Simulation summary

1. Ga2Sc2YN5 (Imm2, No. 44): r2SCAN+D3(BJ) unit cell volume 225.6 Å³, number of formula units Z 2, volume per atom 11.28 Å³
2. antiperovskite Ti3InC (Pm-3m): DFT-r2SCAN unit cell volume 75.80 Å³, number of formula units Z 1
3. Li2C3O6(OH)2 (C2/m, No. 12): r2SCAN+D4 unit cell volume (30 atoms) 354.3 Å³, volume per atom 11.81 Å³
4. L12 Pt3Sn (Pm-3m): DFT-PBE unit cell volume 66.95 Å³, number of atoms in the cell 4